r²SCAN+rVV10 run on HfZrBiSb [P-3m1], 121Sb Mössbauer spectrum finished: mean IS (vs. InSb) = 1.95 mm/s
r²SCAN with HSE06 band edges run on LiMg2RuH7 [P63/mmc], Cu on Mg's site, in equilibrium with the phases into which the crystal would decompose (remark: further charges may be stable) finished: energy of formation for net charge +3 with the electron chemical potential at the VBM = -2.21 eV, energy of formation for net charge +2 with the electron chemical potential at the VBM = -0.94 eV, energy of formation for net charge +1 with the electron chemical potential at the VBM = 0.08 eV, energy of formation for net charge 0 with the electron chemical potential at the VBM = 3.42 eV, energy of formation for net charge -1 with the electron chemical potential at the VBM = 5.13 eV, energy of formation for net charge -3 with the electron chemical potential at the VBM = 14.51 eV